{"formula": "orthorhombic Y2RuGa3", "sg": "Cmcm", "xc": "DFT (r2SCAN)", "unit cell volume [Å³]": 445.7, "number of atoms in the cell": 24}
{"formula": "Ge2SSe", "sg": "Pmn21", "xc": "rev-vdW-DF2", "volume of the conventional unit cell [Å³]": 177.5, "number of formula units Z": 2}
{"formula": "CdTe", "xc": "DFT (PBE)", "cell volume V (Z = 4) [Å³]": 290.0}
{"formula": "tetragonal NH4ZnF3", "sg": "P-4m2", "xc": "hybrid DFT (HSE06)", "volume of the conventional unit cell [Å³]": 70.83, "number of formula units Z": 1}
{"formula": "La6As2P3Te", "sg": "C2/m", "xc": "MACE-MPA-0 (machine-learned potential)", "cell volume V (Z = 2) [Å³]": 705.5}
{"formula": "orthorhombic Nb4ZrB6", "sg": "Cmmm", "xc": "DFT (r2SCAN)", "unit cell volume (Z = 2) [Å³]": 244.0, "volume per atom [Å³]": 11.09}
{"formula": "SrAlF6", "sg": "Fm-3m", "xc": "PBEsol+D3(BJ)", "cell volume V (Z = 4) [Å³]": 589.5, "volume per atom [Å³]": 18.42}
{"formula": "monoclinic In2TeSe4", "sg": "C2", "xc": "r2SCAN+rVV10", "cell volume V [Å³]": 404.5, "number of atoms in the cell": 14, "volume per atom [Å³]": 28.89}
{"formula": "RuNbO4", "sg": "Cmmm", "xc": "DFT (PBE)", "conventional cell volume (Z = 2) [Å³]": 137.3}
{"formula": "Li7MgSi8O7N9", "sg": "P1", "xc": "r2SCAN+rVV10", "volume of the unit cell (32 atoms) [Å³]": 315.5}
{"formula": "double perovskite Ba2LiReO6", "xc": "SevenNet-0 (machine-learned potential)", "volume of the conventional unit cell (Z = 4) [Å³]": 557.4, "volume per atom [Å³]": 13.93}
{"formula": "orthorhombic Y2Cu2Cd", "sg": "Immm", "xc": "PET-OMat-S (machine-learned potential)", "volume of the conventional unit cell [Å³]": 211.4, "number of atoms in the cell": 10}